First-principles data

At the PBEsol level, Ru₃Ni (Immm) shows a unit cell volume (8 atoms) of 102.4 Å³.

At the SevenNet-l3i5 (machine-learned potential) level, FeB-type ZrGe shows a unit cell volume (Z = 4) of 153.0 Å³ and a volume per atom of 19.12 Å³.

At the r2SCAN level, Sc₃Pt₃Al₂ (P6₃/mcm) shows a unit cell volume (Z = 2) of 285.3 Å³.

According to PBEsol, Ta36SnSi17C18 (P-6m2) has a unit cell volume (Z = 1) of 980.6 Å³ and a volume per atom of 13.62 Å³.

According to HSE06, CsAsH (C2/m) has a unit cell volume (12 atoms) of 365.4 Å³.

According to r2SCAN, HfTa₃Mo₄ (P4/mmm) has a unit cell volume of 135.6 Å³ and a number of atoms in the cell of 8.

At the r2SCAN+SOC level, K₂ThPbSeS₃ (Pm) shows a unit cell volume (8 atoms) of 235.7 Å³.

At the r2SCANh level, Ag₄BiIn₃(SeO₄)₈ (C2/m) shows a unit cell volume (96 atoms) of 1434 Å³.